Simulation summary

1. ScCu4Si2 (space group P42/mnm): r2SCAN meta-GGA DOS at EF 0.35 per eV per atom
2. Al3BaPt2 (space group C2/m): r2SCAN meta-GGA DOS at EF 0.38 per eV per atom
3. Ge3La2PRu4 (space group P4mm): r2SCAN meta-GGA DOS at EF 0.39 per eV per atom
4. CoPdY3 (space group P2_1/m): r2SCAN meta-GGA DOS at EF 0.71 per eV per atom
5. InMnPt6 (space group P4/mmm): r2SCAN meta-GGA DOS at EF 0.79 per eV per atom
6. TaZn2 (space group Fd-3m): r2SCAN meta-GGA DOS at EF 0.38 per eV per atom
7. CuPS3 (space group C2/m): r²SCAN+rVV10 DOS at EF 0.34 per eV per atom
8. CaLi2Si (space group Pmmn): r2SCAN meta-GGA DOS at EF 0.11 per eV per atom
9. BiCLa3 (space group Cmmm): r²SCAN+rVV10 DOS at EF 0.68 per eV per atom
10. ordered Hf1.5Zr1.5In (space group Pmmm): r2SCAN meta-GGA DOS at EF 0.75 per eV per atom
11. Bi3Ca2Pd5 (space group Cmc2_1): r2SCAN meta-GGA DOS at EF 0.37 per eV per atom
12. BaCaRh2Si2 (space group P4mm): r²SCAN+rVV10 DOS at EF 0.45 per eV per atom